DFT results

formula, space group, method, result
Sn2GeSiO8, Cmm2, DFT (PBEsol), lowest zone-center optical phonon frequency (negative if imaginary) 131.6 cm^-1; average high-frequency dielectric constant 4.387; isotropic average of the lattice thermal conductivity tensor at 300 K 17.77 W/mK; lattice thermal conductivity (κxx + κyy + κzz)/3 at 300 K with one isotope per element 18.34 W/mK; polarization-averaged long-wavelength refractive index 2.095
Ti4Ag3YO12, Im-3, DFT (r2SCAN), average spin moment per Ag atom including induced moments 0.66 Bohr magnetons